Simulation summary

formula, space group, case, theory, remark, result
Pt3Fe, Cmmm, -, r2SCAN, -, R at λ = 450 nm 64 %; R at λ = 550 nm 68 %; R at λ = 633 nm 70 %; R at λ = 650 nm 70 %
MgAg2SiS4, I-42m, holes in the valence band, HSE06 with spin–orbit coupling, -, maximum PF/τ at 300 K with a Seebeck coefficient of at least 100 μV/K in magnitude 11 ×10¹⁰ W/(m K² s)
Mn2S3O12, R-3, evaluated at temperature T = 300 K, r2SCAN+U, -, isochoric heat capacity Cv 2.08 MJ/(m³ K)
Cd3AsClI2, Pm, -, rSCAN, doubtful: it includes the strain energy of another functional's geometry, E_f -0.7 eV per atom
ZnAu4Y, C2/m, -, r2SCAN, -, electronic density of states N(E_F) with SO coupling 0.36 per eV per atom
Rh3U2Si5, Ibam, -, r2SCAN, -, electronic density of states N(E_F) with SO coupling 0.69 per eV per atom
Li2NaAsI6, R3, -, r2SCAN+rVV10, -, cell volume per atom 33 Å3/atom
SnIn2ZnP4, I-42m, electrons in the conduction band, HSE06 with spin–orbit coupling, -, max. power factor/τ (T = 300 K) 3.7 ×10¹⁰ W/(m K² s); max. power factor/τ (T = 600 K) 15 ×10¹⁰ W/(m K² s); max. power factor/τ (T = 900 K) 35 ×10¹⁰ W/(m K² s)